Simulation summary

At the r2SCAN+rVV10 and r2SCAN level, Zn₂Sn₂SbP₃ (C2, #5) shows a largest shear thickness coupling k2 of 0.0 %, a largest clamped film e31f of 0.08 C/m² and a largest harvesting figure of 0 GPa.
At the DFT (r2SCAN) level, AgZn2AlO4 (I-42m) shows a largest shear thickness coupling k2 of 9.5 %, a largest clamped film e31f of 0.76 C/m² and a largest harvesting figure of 7.0 GPa.
According to r2SCAN+rVV10 and r2SCAN, Ag₂CdGeTe₄ (I4̄, #82) has a largest shear thickness coupling k2 of 0.9 %, a largest clamped film e31f of 0.16 C/m² and a largest harvesting figure of 0.2 GPa.
At the r2SCAN+rVV10 and r2SCAN level, the zinc telluride ZnTe (F4̄3m, #216) shows a largest shear thickness coupling k2 of 0.1 %, a largest clamped film e31f of 0.06 C/m² and a largest harvesting figure of 0 GPa.
At the DFT (r2SCAN) level, Wadsley–Roth Nb₁₂WO₃₃ shows a largest shear thickness coupling k2 of 1.4 %, a largest clamped film e31f of 1.01 C/m² and a largest harvesting figure of 2.5 GPa.
At the r2SCAN+U and HSE06 level, FeW₃(PO₄)₆ (P1, #1) shows a largest shear thickness coupling k2 of 1.1 %, a largest clamped film e31f of 0.35 C/m² and a largest harvesting figure of 1.3 GPa.
According to DFT (r2SCAN), β-MoSi2 (P6222) has a largest shear thickness coupling k2 of 0.1 %, a largest clamped film e31f of 0.59 C/m² and a largest harvesting figure of 0.7 GPa.
At the PBEsol+U level, SrV₃(BO₃)₄ (P1, #1) shows a largest shear thickness coupling k2 of 3.3 %, a largest clamped film e31f of 0.89 C/m² and a largest harvesting figure of 5.8 GPa.
At the r2SCAN and HSE06 level, KCu(CO₃)F (Pmc2₁, #26) shows a largest shear thickness coupling k2 of 6.7 %, a largest clamped film e31f of 0.49 C/m² and a largest harvesting figure of 4.5 GPa.
According to DFT (r2SCAN), sulvanite-type Cu₃TaSe₄ has a largest shear thickness coupling k2 of 1.0 %, a largest clamped film e31f of 0.14 C/m² and a largest harvesting figure of 0.3 GPa.
According to DFT (r2SCAN), CuGe₂P₃ (Cc, #9) has a largest shear thickness coupling k2 of 0.4 %, a largest clamped film e31f of 0.26 C/m² and a largest harvesting figure of 0.45 GPa.
At the DFT (r2SCAN) level, AlGeP (P3m1, #156) shows a largest shear thickness coupling k2 of 0.1 %, a largest clamped film e31f of 0.08 C/m² and a largest harvesting figure of 0.1 GPa.
At the DFT (r2SCAN) level, γ-eucryptite (LiAlSiO₄) (Pc, #7) shows a largest shear thickness coupling k2 of 1.4 %, a largest clamped film e31f of 0.22 C/m² and a largest harvesting figure of 1.0 GPa.
At the r2SCAN and HSE06 level, the copper zinc vanadium oxide CuZnV₂O₇ (C2, #5) shows a largest shear thickness coupling k2 of 1.6 %, a largest clamped film e31f of 0.36 C/m² and a largest harvesting figure of 1.6 GPa.
According to DFT (r2SCAN), RbZnPO4 (P21) has a largest shear thickness coupling k2 of 1.8 %, a largest clamped film e31f of 0.30 C/m² and a largest harvesting figure of 1.5 GPa.
According to r2SCAN+rVV10 and r2SCAN, beta-AgI (P6₃mc, #186) has a largest shear thickness coupling k2 of 10.7 %, a largest clamped film e31f of 0.33 C/m² and a largest harvesting figure of 1.9 GPa.